| crystal | symmetry | functional | result |
|---|---|---|---|
| Ba2PtF6 | I4/mmm, tetragonal | MACE-MPA-0 (machine-learned potential) | cell volume 307.9 Å³; number of formula units Z 2 |
| Ti2Ga | Immm, orthorhombic | GGA-PBEsol | cell volume (Z = 2) 93.99 Å³ |
| WZnAl2 | I-4m2, tetragonal | r²SCAN | cell volume V (8 atoms) 116.0 Å³ |
| TaV3N3 | C2/m, monoclinic | PET-OMat-S (machine-learned potential) | volume of the unit cell 143.3 Å³; number of formula units Z 2 |
| InAl2NAs2 | Cm, monoclinic | MS-B86bl | unit-cell volume 236.0 Å³; number of atoms in the cell 12 |
| InB3N2P2 | P3m1 | rev-vdW-DF2 | unit cell volume 111.4 Å³; number of formula units Z 1; volume per atom 13.92 Å³ |
| Lu2Zn3Si | Fmmm, orthorhombic | PET-OMAD-S (machine-learned potential) | unit cell volume 853.6 Å³; number of atoms in the cell 48; volume per atom 17.78 Å³ |
| Hf2MoN3 | Immm, orthorhombic | GGA-PBEsol | conventional cell volume 131.1 Å³; number of atoms in the cell 12; volume per atom 10.93 Å³ |
| LiFeCoGe | F-43m | GGA-PBE | cell volume 189.6 Å³; number of atoms in the cell 16 |
| Cs5KH4F2 | C2/m | PET-MAD-S 1.6 (machine-learned potential) | unit cell volume (24 atoms) 684.9 Å³ |
| cadmium telluride | - | CHGNet 0.3.0 (machine-learned potential) | unit cell volume 292.0 Å³; number of atoms in the cell 8; volume per atom 36.50 Å³ |
| Cs4PbO3 | P21 | r2SCAN+rVV10 | conventional cell volume 912.6 Å³; number of formula units Z 4 |
| CaCoCu2 | R3m, rhombohedral | PET-OMat-S (machine-learned potential) | volume of the conventional unit cell (hexagonal axes) 213.3 Å³; number of atoms in the cell 12 |
| Y2Ga2Al3 | C2/m, monoclinic | r²SCAN | cell volume V (14 atoms) 279.6 Å³; volume per atom 19.97 Å³ |
| MgLaInO4 | I4mm, tetragonal | GGA-PBEsol | unit cell volume (Z = 2) 175.4 Å³ |
| SrNiMnZn | R3m, rhombohedral | MACE-MPA-0 (machine-learned potential) | unit cell volume (hexagonal axes, Z = 3) 261.9 Å³ |